DFT results

formula  symmetry  theory  remark  result
Au4NiCd  P4/mmm  LDA  -  conventional cell volume 94.42 Å³; number of formula units Z 1
ScAsTe  P4/nmm  r2SCAN+rVV10  -  unit cell volume 132.2 Å³; number of formula units Z 2
Zn2Al2Te5  P21  HSEsol  -  unit-cell volume (18 atoms) 531.4 Å³
Li2N2S3O3  C2  revPBE+D3(BJ)  -  volume of the conventional unit cell (20 atoms) 270.0 Å³
BaSe (barium selenide)  P63/mmc  r2SCAN+rVV10  -  unit-cell volume 175.4 Å³; number of atoms in the cell 4
FrCsTiCl6  F-43m  r2SCAN  doubtful: two programs disagree under PBEsol  cell volume 1136 Å³; number of formula units Z 4
orthorhombic holmium aluminate  -  r2SCAN+rVV10  -  volume of the unit cell (20 atoms) 200.0 Å³; volume per atom 10.00 Å³
α-arsenic telluride  C2/m  PET-OMat-S+D3(BJ) (machine-learned potential)  -  conventional cell volume (20 atoms) 551.1 Å³; volume per atom 27.55 Å³
Ti3V3GeSi2  P-62m  PBEsol  -  volume of the conventional unit cell 129.1 Å³; number of atoms in the cell 9; volume per atom 14.34 Å³
HfZrGe2O8  Pm  r2SCAN  -  volume of the unit cell (12 atoms) 136.3 Å³; volume per atom 11.35 Å³
RbCdLaF6  P312  SevenNet-0 (machine-learned potential)  -  unit cell volume (Z = 1) 203.3 Å³; volume per atom 22.58 Å³
Ta2HfS2Se4  P3m1  r2SCAN+rVV10  -  volume of the conventional unit cell (Z = 1) 206.2 Å³; volume per atom 22.92 Å³
Mg3ZnTe4  P-43m  HSE06  -  unit cell volume 260.2 Å³; number of atoms in the cell 8; volume per atom 32.53 Å³
Na2TaNbO6  P4/mmm  PET-OMat-S (machine-learned potential)  -  volume of the unit cell 127.4 Å³; number of formula units Z 1; volume per atom 12.74 Å³
Tl3Au4Te3  P21/m  PBEsol  -  cell volume 550.4 Å³; number of atoms in the cell 20; volume per atom 27.52 Å³
KTl2TaCl8  P-1  r2SCAN+rVV10  -  unit cell volume 357.6 Å³; number of atoms in the cell 12
Zn7Al  Fm-3m  r2SCAN  -  unit cell volume 466.9 Å³; number of formula units Z 4
B31 nickel monosilicide  -  PBE0  -  unit cell volume 94.08 Å³; number of formula units Z 4; volume per atom 11.76 Å³
Zr2Cu3Al  Fmmm  PET-OMat-S (machine-learned potential)  -  volume of the unit cell 768.8 Å³; number of formula units Z 8
ZrCoRhIn  F-43m  r2SCAN  -  cell volume V 262.1 Å³; number of atoms in the cell 16; volume per atom 16.38 Å³
YZrCu4Si4  P4/mmm  r2SCAN  -  unit cell volume 148.9 Å³; number of formula units Z 1; volume per atom 14.89 Å³
Sc2Mg2CuAgAu2  P-4m2  r2SCAN  -  unit cell volume 143.0 Å³; number of atoms in the cell 8; volume per atom 17.87 Å³
SrCaTi2O6  Imm2  r2SCAN+D3(BJ)  -  unit cell volume 229.3 Å³; number of atoms in the cell 20
In3Al3GaSbAs6  Cm  SevenNet-l3i5 (machine-learned potential)  -  conventional cell volume (Z = 2) 754.4 Å³